DFT results

Compound  Space group  System  Method  Remark  Result
calcium niobium oxynitride (CaNbO₂N)  No. 26  hole-type charge carriers  r2SCAN+SOC  -  maximum S²σ/τ at 300 K 16 ×10¹⁰ W/(m K² s); maximum S²σ/τ at 600 K 34 ×10¹⁰ W/(m K² s); maximum S²σ/τ at 900 K 47 ×10¹⁰ W/(m K² s)
elpasolite CLYC  No. 225  CB electrons  HSE06+SOC  -  maximum S²σ/τ at 300 K 15 ×10¹⁰ W/(m K² s); maximum S²σ/τ at 600 K 33 ×10¹⁰ W/(m K² s); maximum S²σ/τ at 900 K 41 ×10¹⁰ W/(m K² s)
strontium hypophosphite (Sr(H₂PO₂)₂)  No. 15  hole-type charge carriers  HSE06+SOC  -  maximum S²σ/τ at 300 K 11 ×10¹⁰ W/(m K² s); maximum S²σ/τ at 600 K 18 ×10¹⁰ W/(m K² s); maximum S²σ/τ at 900 K 18 ×10¹⁰ W/(m K² s)
Zn₂SiSe₄  No. 121  hole-type charge carriers  HSE06+SOC  -  maximum S²σ/τ at 300 K 32 ×10¹⁰ W/(m K² s); maximum S²σ/τ at 600 K 57 ×10¹⁰ W/(m K² s); maximum S²σ/τ at 900 K 62 ×10¹⁰ W/(m K² s)
cubic sodium bismuthide  -  CB electrons  HSE06+SOC  -  (PF/τ)_max (600 K, abs(S) ≥ 100 μV/K) 13 ×10¹⁰ W/(m K² s)
pyrite-type palladium pernitride  No. 205  CB electrons  r2SCAN+SOC  The undoped crystal's own electrons and holes change the coefficient by 10 μV/K or more up to 10²⁰ per cm³ at 300 K, up to 10²¹ at 600 K and up to 10²¹ at 900 K, and the second set's often at heavier doping and lower temperature too. Those values, of which some even have their sign reversed, hang on the gap, and on giving electrons and holes the same relaxation time. r2SCAN usually makes a gap too narrow. HSE06 gives these bands a gap of 0.16 eV  maximum S²σ/τ at 600 K 120 ×10¹⁰ W/(m K² s); maximum S²σ/τ at 900 K 99 ×10¹⁰ W/(m K² s)
Cu₂CdGeTe₄  No. 121  hole-type charge carriers  HSE06+SOC  -  maximum S²σ/τ at 300 K 4.8 ×10¹⁰ W/(m K² s); maximum S²σ/τ at 600 K 15 ×10¹⁰ W/(m K² s); maximum S²σ/τ at 900 K 30 ×10¹⁰ W/(m K² s)
CuCd2GaTe4  I-42m  holes  r2SCAN+SOC  The undoped crystal's own electrons and holes change the coefficient by 10 μV/K or more up to 10¹⁹ per cm³ at 900 K, and the second set's often at heavier doping and lower temperature too. Those values hang on the gap, and on giving electrons and holes the same relaxation time. r2SCAN usually makes a gap too narrow. HSE06 gives these bands a gap of 1.09 eV  maximum S²σ/τ at 300 K 5.6 ×10¹⁰ W/(m K² s); maximum S²σ/τ at 600 K 16 ×10¹⁰ W/(m K² s); maximum S²σ/τ at 900 K 29 ×10¹⁰ W/(m K² s)
K₄CdAs₂  No. 166  CB electrons  r2SCAN+SOC  The undoped crystal's own electrons and holes change the coefficient by 10 μV/K or more up to 10¹⁸ per cm³ at 900 K, and the second set's often at heavier doping and lower temperature too. Those values hang on the gap, and on giving electrons and holes the same relaxation time. r2SCAN usually makes a gap too narrow. HSE06 gives these bands a gap of 1.28 eV  maximum S²σ/τ at 300 K 2.1 ×10¹⁰ W/(m K² s); maximum S²σ/τ at 600 K 5.9 ×10¹⁰ W/(m K² s); maximum S²σ/τ at 900 K 13 ×10¹⁰ W/(m K² s)
copper tungsten selenide (Cu₂WSe₄)  No. 111  CB electrons  r2SCAN+SOC  The undoped crystal's own electrons and holes change the coefficient by 10 μV/K or more up to 10¹⁸ per cm³ at 900 K, and the second set's often at heavier doping and lower temperature too. Those values hang on the gap, and on giving electrons and holes the same relaxation time. r2SCAN usually makes a gap too narrow. HSE06 gives these bands a gap of 1.59 eV  maximum S²σ/τ at 300 K 8.3 ×10¹⁰ W/(m K² s); maximum S²σ/τ at 600 K 21 ×10¹⁰ W/(m K² s); maximum S²σ/τ at 900 K 32 ×10¹⁰ W/(m K² s)
vysotskite (palladium sulfide)  No. 84  CB electrons  r2SCAN+SOC  The undoped crystal's own electrons and holes change the coefficient by 10 μV/K or more up to 10¹⁸ per cm³ at 300 K, up to 10¹⁹ at 600 K and up to 10²⁰ at 900 K, and the second set's often at heavier doping and lower temperature too. Those values hang on the gap, and on giving electrons and holes the same relaxation time. r2SCAN usually makes a gap too narrow. HSE06 gives these bands a gap of 0.87 eV  (PF/τ)_max (600 K, abs(S) ≥ 100 μV/K) 6.8 ×10¹⁰ W/(m K² s); (PF/τ)_max (900 K, abs(S) ≥ 100 μV/K) 14 ×10¹⁰ W/(m K² s)
scheelite-type silver pertechnetate  No. 88  hole-type charge carriers  r2SCAN+SOC  -  maximum S²σ/τ at 300 K 24 ×10¹⁰ W/(m K² s); maximum S²σ/τ at 600 K 24 ×10¹⁰ W/(m K² s); maximum S²σ/τ at 900 K 23 ×10¹⁰ W/(m K² s)